Computed values

PW91 gives A-lanthanum(III) oxide a unit-cell volume of 83.47 Å³ and a number of formula units Z of 1. r2SCAN meta-GGA predicts that rutile SnO2 (P42/mnm) has a unit-cell volume (6 atoms) of 72.04 Å³. HSE06 hybrid DFT predicts that SnSi2Ge (Cm) has a unit-cell volume of 384.6 Å³, a number of formula units Z of 4 and a volume per atom of 24.03 Å³. r2SCAN meta-GGA gives Zn3FeTe4 (P-4m2) a unit-cell volume (8 atoms) of 227.8 Å³. SevenNet-0 (machine-learned potential) predicts that Mo5WCo2 (P-4m2) has a unit-cell volume of 118.4 Å³ and a number of atoms in the cell of 8. r2SCAN meta-GGA gives Ag2Co2TeO6 (C2/m) a unit-cell volume (22 atoms) of 304.6 Å³. r2SCAN meta-GGA predicts that YBiO3 (R3c) has a unit-cell volume (hexagonal axes, Z = 6) of 476.9 Å³. r2SCAN meta-GGA predicts that ZrRu2 (P63/mmc) has a unit-cell volume of 196.2 Å³ and a number of formula units Z of 4.